DFT results

With r2SCAN meta-GGA, we obtain for beta-B₂HfO₅ a hole self-trapping energy of 0.73 eV and a hole polaron level depth (ε_pol − E_VBM) of 1.92 eV.
With r2SCAN meta-GGA, we obtain for Ca₈Ga₁₂O₂₇ (#160) a hole self-trapping energy of 1.53 eV, a hole polaron level depth (ε_pol − E_VBM) of 3.07 eV and an O-site self-trapped hole (STH) level above the valence band edge of 3.07 eV.